First-principles data

Cd2AsBr in I-42d; r²SCAN+rVV10; mass density 5.15 g/cm³; energy relative to competing phases 48 meV per atom; cohesive energy 2.24 eV per atom
GdFeO3-type bismuth manganite; r²SCAN+rVV10; mass density 8.81 g/cm³; energy relative to competing phases 32 meV per atom; cohesive energy 4.65 eV per atom; Fermi-level density of states 0.14 per eV per atom; vs measured: BiMnO3 (perovskite): density 8.43 g/cm³ (from unit-cell volume)
silver tin selenide (Ag<sub>2</sub>SnSe<sub>3</sub>) in Imm2; r²SCAN+rVV10; mass density 5.78 g/cm³; vs measured: Ag2SnSe3 (cubic): density 7.02 g/cm³ (synthesized at 6.5 GPa and 1000 C)
amorphous 23.8Nb<sub>2</sub>O<sub>5</sub>-46.2HfO<sub>2</sub>-20La<sub>2</sub>O<sub>3</sub>-10Y<sub>2</sub>O<sub>3</sub> (mol%); r²SCAN+rVV10 (remark: a learned potential made the glass); ρ 6.574 g/cm³; elastic modulus 98.951 GPa; mean cationic coordination number ⟨CN⟩ 6.546; mean bond length ⟨d⟩ 2.223 Å; formation energy E<sub>f</sub> -3.503 eV per atom